Computed values

| formula | space group | system | lab value | functional | remark | surface energy [J/m^2] |
|---|---|---|---|---|---|---|
| LiBaSb | P63/mmc | (0001) surface, ending in half a plane of Ba over LiSb | - | r²SCAN+rVV10 | The ionisation energy lies outside the usual range, so it may be wrong | 0.77 |
| AgCd$_{2}$AlS$_{4}$ (101) | I$\bar{4}$2m | - | - | r²SCAN+rVV10 | may be polar | 0.82 |
| Zr$_{5}$Ge$_{4}$ (11$\bar{2}$2) | P6$_{3}$/mcm | - | - | r2SCAN meta-GGA | - | 1.64 |
| ordered W$_{0.1}$Mo$_{0.9}$ (110) | P4/mmm | t$_{film}$ = 6.6 Å | - | HSE06 hybrid DFT | doubtful: it includes the strain energy of another functional's geometry | 3.40 |
| Pt$_{2}$MnSi (110) | Pnma | - | - | r2SCAN meta-GGA | - | 1.44 |
| K$_{2}$U$_{3}$O$_{8}$(IO$_{3}$)$_{4}$ (011) | P$\bar{1}$ | - | - | r2SCAN meta-GGA | - | 0.24 |
| TiNbFe$_{4}$Sn$_{2}$ (210) | P4/mmm | - | - | r2SCAN meta-GGA | - | 1.89 |
| K$_{2}$SiN$_{2}$ (130) | Ibam | - | - | r2SCAN meta-GGA | - | 0.36 |
| SrNdCuS3 | Pnma | (100) surface, ending in S over Nd and S | - | r2SCAN meta-GGA | - | 0.73 |
| Hf4Ta8BiSb2As | Pmm2 | (001) surface | - | r2SCAN meta-GGA | - | 1.03 |
| Zr2RhNi6 | C2/m | (001) surface, 6.0 Å film | - | DFT-LDA | doubtful: it includes the strain energy of another functional's geometry | 2.82 |
| Li3RhH6 | Pnma | (100) surface, ending in Li over LiH2 | - | r2SCAN meta-GGA | - | 0.34 |
| LaYMn$_{4}$Ge$_{4}$ (101) | P4/mmm | top layer 2 Ge, then 2 Mn | - | r2SCAN meta-GGA | - | 1.39 |
| Sr2CaF6 | Immm | (051) surface | - | r²SCAN+rVV10 | - | 0.64 |
| Ba$_{2}$SbO$_{4}$ (110) | I4/mmm | - | - | DFT (PBEsol) | perhaps lowered by a distortion | 0.21 |
| Nb$_{4}$CrSi$_{3}$ (100) | I4/mcm | top layer Nb, then Si | - | r2SCAN meta-GGA | - | 2.61 |
| Mg$_{3}$TeO$_{6}$ (01$\bar{1}$2) | R$\bar{3}$ | - | - | r2SCAN meta-GGA | - | 1.35 |
| GdCoC (101) | P4$_{2}$/mmc | top layer half a layer of Co, then Gd | - | r2SCAN meta-GGA | - | 1.74 |
| ordered Cd$_{0.6}$Zn$_{0.4}$Se$_{0.2}$Te$_{0.8}$ (100) | Imm2 | t$_{film}$ = 8.8 Å | - | DFT (PBEsol) | - | 0.27 |
| Li2Zn5Si5O16 | P1 | (001) surface | - | r²SCAN+U | - | 1.01 |
| CaMgP (100) | I4/mmm | t$_{film}$ = 10.2 Å | - | r2SCAN meta-GGA | - | 1.06 |
| cubic SrSnO3 | Pm-3m | (211) surface | - | r2SCAN meta-GGA | - | 1.47 |
| face-centered cubic Ag (211) | - | - | Ag (Fm-3m): mean surface energy 1.14 J/m² | r²SCAN+rVV10 | - | 1.33 |
| BaCa$_{2}$O$_{3}$ (10$\bar{1}$2) | P$\bar{3}$m1 | - | - | r2SCAN meta-GGA | - | 0.50 |